Simulation summary

At the PBEsol+SOC level, BaFeSO [P21/m] shows a net magnetic moment of 0.00 μB/formula unit. According to r2SCAN meta-GGA, Pt₂ScB [P6₂22, no. 180] has a net magnetic moment of 0.00 μB/formula unit. At the r2SCAN meta-GGA level, PdPtFeV [I-4m2, no. 119] (remark: doubtful) shows a net magnetic moment of 1.18 μB/formula unit. At the r2SCAN meta-GGA level, Cu₃RuSr₂As₄ [C222, no. 21] (remark: the magnetic order is undecided) shows a net magnetic moment of 0.00 μB/formula unit.